DFT results

Crystal  Symmetry  Theory  Remark  Total-energy difference E − E_R3m [meV per atom]
B1 InN  -  MACE-MPA-0 (machine-learned potential)  -  208.7
cubic HfSnO3  Pm-3m  HSE06  doubtful: it includes the strain energy of another functional's geometry  168.0